First-principles data

With DFT-PBEsol, we obtain for the (001) face of Mo5Al3 (#140) (4.4 Å film) an E_vac − EF of 4.25 eV. Calculations on BaAgSeF (P4/nmm) with hybrid DFT (HSE06) yield a calculated energy gap of 2.27 eV. With r²SCAN+rVV10 with HSE06 band edges, we obtain for O on Br's site in K2SeBr6 (P4/mnc) (site 4e at 0 0 0.24, in equilibrium with the phases into which the crystal would decompose) a formation energy in the +1 charge state with the Fermi level at the valence band maximum of 0.47 eV, a formation energy in the 0 charge state with the Fermi level at the valence band maximum of 0.70 eV and a formation energy in the -1 charge state with the Fermi level at the valence band maximum of 1.87 eV. With rev-vdW-DF2, we obtain for Ga4SnSb2Se (I-42m) a calculated energy gap of 0.00 eV. With DFT (r2SCAN), we obtain for ZrMnAl2 (#63) an unscreened intraband plasma energy of 3.08 eV, a minimum Drude plasma frequency over polarization directions of 2.70 eV, a first (lowest) plasmon energy of 16.54 eV, an αs (opaque sample) of 45 %, a luminous transmittance T_lum for a 10 nm thin film of 22 % and a hyperbolic bandwidth of 0.00 eV. Calculations on C48H20Cl4 (#2) with hybrid DFT (HSE06) yield a calculated energy gap of 2.67 eV. Calculations on amorphous Ge30Se70 with r²SCAN+rVV10 (remark: a learned potential made the glass) yield a harmonic specific heat at 100 K of 0.214 kJ/(kg K), a harmonic specific heat at 150 K of 0.260 kJ/(kg K), a harmonic specific heat at 200 K of 0.284 kJ/(kg K), a harmonic specific heat at 250 K of 0.297 kJ/(kg K), a harmonic specific heat at 300 K of 0.304 kJ/(kg K) and a harmonic specific heat at 400 K of 0.312 kJ/(kg K). Calculations on CsBaMnS4 (#11) with r²SCAN+rVV10 yield a density of states effective mass for electrons of 1.1 m₀, a Nc at 300 K of 2.9e+19 cm^-3, an energy difference from the first conduction band to the next with the same spin of 0.20 eV, an absolute energy difference between the majority- and minority-spin conduction band edges of 0.86 eV, a hole mass of 1.7 m₀ and a hole DOS mass mdh of 1.7 m₀. With DFT (r2SCAN), we obtain for Tc3NiP4 (#6) a mean Bader charge on technetium atoms of 0.44 e, a mean Bader charge on nickel atoms of 0.27 e and a mean Bader charge on phosphorus atoms of -0.40 e. With DFT (r2SCAN), we obtain for the (100) face of MnFeSi2 (#4) a specific surface energy of 1.94 J/m². Calculations on In2BiAs (#115) with DFT (r2SCAN) yield a density of 6.404 g/cm^3, an average nearest-neighbor distance of 2.745 Å, a lattice parameter a of 4.544 Å, a c-axis length of 6.448 Å and an average of the 4 shortest interatomic distances from the As site of 2.701 Å. With r²SCAN with HSE06 band edges, we obtain for interstitial Ba in Ba2Hf3O8 (C2/m) a number of unpaired electrons in the +2 charge state of 0.00 and a number of unpaired electrons in the +1 charge state of 1. With hybrid DFT (HSE06), we obtain for LiPuF4 (#88) a calculated energy gap of 3.72 eV. Calculations on TiPt2Cu2 (#12) with DFT (r2SCAN) yield a formation enthalpy of -0.57 eV/atom. Calculations on Ti2Pb (#194) with vdW-DF3-opt2 yield a lowest q = 0 optical phonon frequency ν_opt (minus sign if imaginary) of 35.24 1/cm. With DFT (r2SCAN), we obtain for ErTaO4 (#15) (at 600 K) a lattice thermal conductivity of 3.2 W m-1 K-1, a lattice thermal conductivity κ_pure of isotopically pure material of 3.2 W m-1 K-1, a lattice thermal conductivity κL for 100 nm grains of 2.7 W m-1 K-1, a thermal diffusivity of the lattice of 1.0 mm²/s, a ρc_v of 3.19 MJ/(m³ K) and a Cv-weighted anharmonic phonon linewidth as % of frequency of 4.7. Calculations on a neutral Sr vacancy in BaSrZn4 (Immm) (Sr-rich) with DFT (r2SCAN) yield a formation energy before relaxation of 2.71 eV. With r²SCAN and PBEsol, we obtain for Y6TaO12 (#148) a maximum polar LO phonon wavenumber of 584 1/cm. With DFT (r2SCAN), we obtain for YCo3Si7 (#167) a bulk modulus K of 166 GPa. With r²SCAN+rVV10, we obtain for a cubic AuZn(100)/cubic Fe(100) junction an ideal work of separation (W_sep) of 3.07 J/m², a shortest nearest-neighbour distance across the interface of 2.49 Å and a contact potential difference V_CPD of 0.55 eV. Calculations on B on the O site in alpha-Al2O3 (#167) with r²SCAN with HSE06 band edges (remark: further charges may be stable) yield a zero-phonon line energy E_ZPL for capture of a hole by the defect with charge +1 of 4.44 eV, a lattice relaxation energy for hole capture by the +1 charge state of 1.45 eV, an avg. phonon energy (h⁺ capture at q = +1) of 90 meV, a S (Huang–Rhys, lower bound) for h⁺ capture at q = +1 of 16.1, a classical barrier ΔEb for non-radiative hole capture in the +1 charge state of 1.55 eV and an Eem (radiative h⁺ capture, initial charge +1) of 2.99 eV. Calculations on LiWF6 (#2) with r²SCAN+U yield a bulk modulus K of 16 GPa. With DFT (r2SCAN), we obtain for VNi6Pt2 (C2/m) a V local moment of -0.47 μ_B and a Pt local moment of 0.15 μ_B. Calculations on BaMg11Al (#12) with DFT (r2SCAN) yield a V/N of 24.6 Å³ per atom.